Calculated properties

According to r2SCAN meta-GGA, monoclinic Sr-Pd-In compound SrPd₂In₂ (C2/m) has an unscreened plasma frequency of 4.61 eV, a root mean square (RMS) electron velocity on the Fermi surface of 6.54 ×10⁵ m/s, a ρλ of 16.2 ×10⁻¹⁶ Ω m², a smallest principal plasma frequency of 3.63 eV, a Drude plasma energy (maximum over directions) of 5.03 eV and a ρλ product along the best axis of 13.9 ×10⁻¹⁶ Ω m².
At the DFT (PBEsol) level, orthorhombic Mo-Ru-Ag-Rh compound Mo₂Ru₃Ag₂Rh (Amm2) shows a wavenumber of the lowest-lying optical phonon at the Brillouin zone centre (negative if imaginary) of 73.29 cm-1, a λe-ph of 0.437 and an electron mean free path (EMFP) at 300 K of 5.388 nm.
According to r²SCAN+rVV10, FeP₂(101) [Pnnm]/Cu₂ZnSnSe₄(100) [I-4] has a work of separation of 1.58 J/m², a shortest interfacial contact distance of 2.26 Å and an interface dipole barrier of 0.323 eV.
According to HSE06 hybrid DFT, Y3In5S12 (P21/m) has a calculated bandgap of 2.44 eV.
According to r2SCAN meta-GGA, rhombohedral Ba₂SrB₆O₁₂ (R-3c) has an incompressibility of 50 GPa.
At the SG4 level, a neutral yttrium antisite on the scandium site in tetragonal Y-Sc-Ag-Cu compound YScAgCu (P4mm) (32-atom cell) shows a density of states N(E) averaged over approximately EF ± 0.4 eV of 0.828 states/eV per atom.
At the r2SCAN meta-GGA level, trigonal AcZnSnH (actinium zinc tin hydride) (P3m1) shows a formation energy of -0.70 eV atom⁻¹.
At the PET-OMAD-S (machine-learned potential) level, a molybdenum substitutional on vanadium in rhombohedral Y-V-Ir compound Y₂VIr₃ (R-3m) (1 in 4) shows a substitution energy E_sub of 0.53 eV.
At the optB88-vdW level, stannite Ag₂CdSnSe₄ shows a wavenumber of the lowest-lying optical phonon at the Brillouin zone centre (negative if imaginary) of 23.24 cm-1.
According to r²SCAN + SOC, holes in triclinic monopotassium phosphate (P-1) (remark: The holes are so heavy that they may hop rather than move in bands, which the calculation assumes) has a Seebeck coefficient α for a doping density of 1e+18/cm³ at 300 K of 740 μV K⁻¹, a Seebeck coefficient α for a doping density of 1e+19/cm³ at 300 K of 541 μV K⁻¹, a Seebeck coefficient α for a doping density of 1e+20/cm³ at 300 K of 342 μV K⁻¹ and a Seebeck coefficient α for a doping density of 1e+21/cm³ at 300 K of 137 μV K⁻¹.
At the r2SCAN meta-GGA level, orthorhombic Sn₄Os₃O₁₄ (tin osmium oxide) (Cmmm) shows a V/N of 11.5 Å^3/atom.
According to r²SCAN with HSE06 band edges, a bromine substitutional on oxygen in rutile stannic oxide (in the growth that favours it most) (remark: further charges may be stable) has a defect formation energy with EF halfway between the VBM and CBM of 2.78 eV.
According to r²SCAN+rVV10, WC(10-11) [P-6m2]/Yb(100) [Fm-3m] has a work of separation of 3.00 J/m² and a shortest interfacial contact distance of 2.50 Å.
At the HISS+SOC level, alpha-germanium monotelluride (+2.25% shear strain between [0001] and [1-100]) shows a wavenumber of the lowest-lying optical phonon at the Brillouin zone centre (negative if imaginary) of 119.3 cm-1.
At the r²SCAN + SOC level, orthorhombic Ba₂BiInS₅ (barium bismuth indium sulfide) (Cmc2₁) shows an intrinsic σ/τ at 900 K of 0.00026 ×10¹⁸ per Ω m s.
At the HSE06 hybrid DFT level, the complex formed by a hafnium substitutional on lanthanum and a missing lanthanum atom in hexagonal lanthanum(III) oxide shows a defect magnetic moment μ in the q = +1 state of 1 μ_B, a defect magnetic moment μ in the q = 0 state of 0 μ_B, a defect magnetic moment μ in the q = -2 state of 0 μ_B and a defect magnetic moment μ in the q = -3 state of 1 μ_B.
According to r²SCAN + SOC, electrons in HfSnO4 (Cmmm) has a maximum PF/τ at 300 K of 2.5 ×10¹⁰ W/(m K² s), a maximum PF/τ at 600 K of 6.9 ×10¹⁰ W/(m K² s) and a maximum PF/τ at 900 K of 12 ×10¹⁰ W/(m K² s).
According to r²SCAN+U, monoclinic gallium orthovanadate (C2/m) has a shear modulus of 65 GPa and an elastic modulus (E) of 171 GPa.
According to r2SCAN meta-GGA, monoclinic Nb-Co-Ru compound Nb₆CoRu₅ (C2/m) has a Nb 4d contribution to N(EF) in states per eV per Nb atom of 0.95, a Co 3d contribution to N(EF) in states per eV per Co atom of 0.50 and a Ru 4d contribution to N(EF) in states per eV per Ru atom of 0.65.
At the r2SCAN meta-GGA level, the (010) surface of TaO2 (Pbca) (ending in half a plane of O over Ta, O, O, Ta, 2 O and Ta) shows a γ_surf of 1.49 J/m².
According to DFT (PBEsol), monoclinic Ta₂TiO₆ (tantalum titanium oxide) (Cm) has a density of states N(E) averaged over approximately EF ± 0.4 eV of 0.318 states/eV per atom and a ΔE relative to the C2/m ordered structure (67% unlike pairs) of -9.218 meV per atom.
At the HSE06 hybrid DFT level, Nb2Co3Rh3 (Fmmm) shows a calculated bandgap of 0.00 eV.
At the DFT-LDA level, the (010) facet of beta-NaFeO2-type cadmium germanium nitride (13.7 Å film) shows a surface electron affinity χ of 5.04 eV.
According to PET-OMat-S (machine-learned potential), MoVC2 (P63/mmc) has a wavenumber of the lowest-lying optical phonon at the Brillouin zone centre (negative if imaginary) of 136.2 cm-1.